Task: estimate the r2SCAN result for monoclinic KNaBe2F6 [C2/c].
Answer: theoretical Eg 8.27 eV

Q: What does HISS give for the (110) face of cubic Cs2KIrF6 [Fm-3m] (6.4 Å film)?
A: The theoretical Eg is 4.28 eV.

Task: estimate the HSE06 result for rhombohedral Ag7Zr6F31 [R-3] (+1% uniaxial strain along [11-20]).
Answer: theoretical Eg 4.90 eV

Q: What does HSE06 give for spinel Ni2CoO4 [Fd-3m]?
A: The theoretical Eg is 0.00 eV.

Q: What does HSE06 give for orthorhombic K2GeSiS4 [Pmn21]?
A: The theoretical Eg is 3.07 eV.

Task: estimate the HSE06 result for TaNbO5 [P21/m].
Answer: theoretical Eg 3.66 eV

Q: What does sX-LDA give for trigonal SnZrSSe3 [P3m1]?
A: The theoretical Eg is 0.64 eV.

Task: estimate the HSE06 result for orthorhombic MgRuPtSn [Pmmm].
Answer: theoretical Eg 0.00 eV

Q: What does r2SCAN give for tetragonal TiTaVO6 [P42nm]?
A: The theoretical Eg is 0.51 eV.

Q: What does r2SCAN+D3(BJ) give for 2H-tungsten diselenide (-1% uniaxial strain along [11-20])?
A: The theoretical Eg is 1.11 eV.
As measured, unstrained WSe2 (P63/mmc) has a band gap of 1.2 eV (indirect).

Q: What does evGW0@r2SCAN give for rhombohedral CaZnSeTe [R3m]?
A: The theoretical Eg is 1.55 eV.

Q: What does evGW0 give for CdAsP [C2]?
A: The theoretical Eg is 1.29 eV.